We ran DFT (r2SCAN) on AgSb (P4/mmm) and found that its unit cell volume is 45.14 Å³ and its number of formula units Z is 1.
We ran MS0 on Re2GaC (P63/mmc) and found that its cell volume V (Z = 2) is 98.01 Å³.
We ran DFT (r2SCAN) on Ba2CdAs2 (Cmc21) and found that its volume of the unit cell (20 atoms) is 657.6 Å³.
When YCuSeTe (R-3m) is calculated with MACE-MPA-0 (machine-learned potential) (remark: doubtful: it relaxed to a cell whose proportions differ from the given one's by over 8%), the volume of the conventional unit cell (hexagonal axes, 24 atoms) is 764.8 Å³.
We ran DFT (LDA) on PbS (Pm-3m) and found that its volume of the unit cell (2 atoms) is 44.51 Å³ and its volume per atom is 22.26 Å³.
We ran PET-MAD-S 1.6+D3(BJ) (machine-learned potential) on ordered Bi2Se0.25S1.25Te1.5 (Pm) and found that its volume of the unit cell (20 atoms) is 603.6 Å³ and its volume per atom is 30.18 Å³.
We ran DFT (r2SCAN) on Sc2Ti2O7 (C2/m) and found that its unit cell volume (22 atoms) is 287.8 Å³.
We ran DFT (r2SCAN) on In2USnO8 (Cmmm) and found that its unit cell volume is 315.6 Å³, its number of formula units Z is 2 and its volume per atom is 13.15 Å³.